First-principles data

* Ti2Cu3Al (Cmmm): BEEF-vdW cell volume V 172.2 Å³, number of formula units Z 2, volume per atom 14.35 Å³
* TcPdF6 (P42nm, no. 102): hybrid DFT (HSE06) cell volume V 234.6 Å³, number of atoms in the cell 16
* AlOF (P-3, no. 147): DFT-PBE cell volume V (18 atoms) 198.4 Å³, volume per atom 11.02 Å³
* SrBaC4 (Cmmm, no. 65): DFT (r2SCAN) cell volume V (12 atoms) 259.8 Å³